DFT results

Compound	Symmetry	Theory	Result
SrNi2Ge	P63/mmc	DFT (r2SCAN)	conventional cell volume 152.2 Å³; number of formula units Z 2
ScZnGaSi (scandium zinc gallium silicide)	Pmmm	DFT (LDA)	conventional cell volume 60.77 Å³; number of atoms in the cell 4
HgCd2STe2	Imm2	DFT (PBEsol)	conventional cell volume (Z = 2) 372.3 Å³
Ca2CrP3 (calcium chromium phosphide)	P-1	PET-OMAD-S (machine-learned potential)	conventional cell volume 227.5 Å³; number of formula units Z 2; volume per atom 18.96 Å³
TiCuAg	I4mm	hybrid DFT (HSE06)	conventional cell volume 91.75 Å³; number of formula units Z 2
Dy2CBrCl	P3m1	r2SCAN+rVV10	conventional cell volume 112.6 Å³; number of atoms in the cell 5
CaFe2Si2 (calcium iron silicide)	I4/mmm	DFT (PBEsol)	conventional cell volume (Z = 2) 148.4 Å³
GeSi4C5	R3m	DFT (LDA)	conventional cell volume (hexagonal axes) 315.1 Å³; number of atoms in the cell 30; volume per atom 10.50 Å³
Ga7AlP8 (gallium aluminum phosphide)	P-4m2	GFN1-xTB (tight binding)	conventional cell volume (16 atoms) 358.1 Å³
Sr2ZrPbO6	C2/m	DFT (r2SCAN)	conventional cell volume (Z = 2) 286.1 Å³
NiPt2PdSi4 (nickel platinum palladium silicide)	Pm	PET-OMat-S (machine-learned potential)	conventional cell volume (8 atoms) 115.8 Å³
SnSi5 (tin silicide)	P3m1	GFN1-xTB (tight binding)	conventional cell volume 140.4 Å³; number of formula units Z 1
WRu2Ga intermetallic	Fm-3m	DFT (PBEsol)	conventional cell volume 224.6 Å³; number of formula units Z 4; volume per atom 14.04 Å³
PbCd4Te5 (lead cadmium telluride)	Imm2	PET-MAD-S 1.6+D3(BJ) (machine-learned potential)	conventional cell volume 734.4 Å³; number of formula units Z 2
NbSeF9	R3	r2SCAN+rVV10	conventional cell volume (hexagonal axes) 1942 Å³; number of atoms in the cell 132
PbEuTi2O6	Cmmm	DFT (r2SCAN)	conventional cell volume 240.4 Å³; number of atoms in the cell 20